Simulation summary

Formula	Space group	Method	Result
vacancy-ordered double perovskite Rb2SnBr6	Fm-3m, #225	rev-vdW-DF2	unit cell volume 1224 Å³; number of formula units Z 4
HgZn3SeTe3	P3m1	PBEsol+D3	unit-cell volume 225.8 Å³; number of formula units Z 1
cesium silver chromium oxide (Cs2Ag2Cr3O11)	P1, #1	r2SCAN+U	volume of the conventional unit cell (Z = 1) 374.9 Å³
WRu2In	P4/mmm	r2SCAN	volume of the conventional unit cell (Z = 1) 62.97 Å³